Crystal; Symmetry; System; Functional; Result
HgP2; Pna2_1; temperature: 600, bands: hse06, carriers: holes, doping: 19; AMSET without the carriers' screening of phonons (r²SCAN's bands fitted to HSE06's, with spin-orbit coupling); "AMSET thermopower at 600 K for 10¹⁹ cm⁻³ hole doping 442 μV K⁻¹; AMSET-calculated p-type power factor maximized over carrier concentration at 600 K 24.8 μW/(cm K²); p-type PF_max (AMSET, best axis, 600 K) 34.7 μW/(cm K²); AMSET p-type PF_best/PF_worst at 600 K and the optimal doping for the best axis 2.9; peak p-type ZT at 600 K with an assumed lattice thermal conductivity 0.86"
PoSe2; C2/m; -; AMSET without the carriers' screening of phonons (r²SCAN's bands fitted to HSE06's, with spin-orbit coupling); "AMSET thermopower at 600 K for 10¹⁹ cm⁻³ hole doping 418 μV K⁻¹; Fröhlich scattering rate for holes in the pristine material at 600 K 99.8 per ps; relative contribution of polar optical phonons to hole scattering in the pure crystal at 600 K 74 %"
Cu2SiSe3; Cc; temperature: 600, bands: hse06, carriers: holes, doping: 19; AMSET without the carriers' screening of phonons (r²SCAN's bands fitted to HSE06's, with spin-orbit coupling); "AMSET thermopower at 600 K for 10¹⁹ cm⁻³ hole doping 422 μV K⁻¹; p-type PF_max (AMSET, best axis, 600 K) 50.0 μW/(cm K²); AMSET p-type PF_best/PF_worst at 600 K and the optimal doping for the best axis 3.4"
Ag2InGaTe4; I-4; -; AMSET without the carriers' screening of phonons (r²SCAN's bands fitted to HSE06's, with spin-orbit coupling); "AMSET thermopower at 600 K for 10¹⁹ cm⁻³ hole doping 347 μV K⁻¹; Fröhlich scattering rate for holes in the pristine material at 600 K 58.7 per ps"
Th3P4-type Th3As4; -; temperature: 600, bands: hse06, carriers: holes, doping: 19; AMSET without the carriers' screening of phonons (r²SCAN's bands fitted to HSE06's, with spin-orbit coupling); "AMSET thermopower at 600 K for 10¹⁹ cm⁻³ hole doping 428 μV K⁻¹; AMSET-calculated p-type power factor maximized over carrier concentration at 600 K 49.6 μW/(cm K²); p-type PF_max (AMSET, best axis, 600 K) 49.6 μW/(cm K²); AMSET p-type PF_best/PF_worst at 600 K and the optimal doping for the best axis 1.0; peak p-type ZT at 600 K with an assumed lattice thermal conductivity 1.40"